Calculated properties

TiSi2(111) [Fddd] on a GeSe(100) substrate
functional: r2SCAN+rVV10
shortest film–substrate distance: 2.38 Å
interface dipole Δ: 0.0463 eV

P21/m MoTe2(001) on Pm-3m CsHgF3(110)
functional: r2SCAN+rVV10
shortest film–substrate distance: 2.96 Å
interface dipole Δ: -0.696 eV

P-31m Ta2N(0001) on P21/c La2SiO5(010)
functional: r2SCAN+rVV10
shortest film–substrate distance: 1.98 Å
interface dipole Δ: 2.32 eV

NbP(001) on a K2HgO2(001) substrate
functional: r2SCAN+rVV10
shortest film–substrate distance: 1.79 Å

Pnma ZrPtGe(100) on P2/c ScTaO4(11-1)
functional: r2SCAN+rVV10
shortest film–substrate distance: 2.07 Å
interface dipole Δ: -0.70 eV

tetragonal YSi2(001) on an AlSb(100) substrate
functional: r2SCAN+rVV10
shortest film–substrate distance: 2.51 Å
interface dipole Δ: -0.67 eV

Fdd2 Au2O3(110) on Pnma Sb2S3(101)
functional: r2SCAN+rVV10
shortest film–substrate distance: 1.60 Å
interface dipole Δ: 0.0780 eV

MoP(10-11) on a V2O5(001) substrate
functional: r2SCAN+rVV10
shortest film–substrate distance: 1.97 Å
interface dipole Δ: -3.03 eV

PtSn2(110) on a Gd2O3(110) substrate
functional: r2SCAN+rVV10
shortest film–substrate distance: 2.12 Å
interface dipole Δ: 1.65 eV

ZrAl3(101) on a VS4(11-1) substrate
functional: r2SCAN+rVV10
shortest film–substrate distance: 2.20 Å
interface dipole Δ: -0.39 eV

VIr3(100) on a cubic CdS(100) substrate
functional: r2SCAN+rVV10
shortest film–substrate distance: 2.34 Å
interface dipole Δ: -1.14 eV

CoGe(001) on an AlInP2(001) [zincblende (100)] substrate
functional: r2SCAN+rVV10
shortest film–substrate distance: 2.23 Å

TaNi3(001) on a MoSe2(0001) substrate
functional: r2SCAN+rVV10
shortest film–substrate distance: 2.27 Å
interface dipole Δ: 0.38 eV

MgCu2(100) on a Cu3TaSe4(100) substrate
functional: r2SCAN+rVV10
shortest film–substrate distance: 2.34 Å
interface dipole Δ: 0.239 eV

V2AlC(0001) on a trigonal GeO2(10-11) substrate
functional: r2SCAN+rVV10
shortest film–substrate distance: 1.92 Å
interface dipole Δ: 0.66 eV

PtSe2(0001) on a rhombohedral Ga2O3(0001) substrate
functional: r2SCAN+rVV10
shortest film–substrate distance: 2.76 Å
interface dipole Δ: -0.74 eV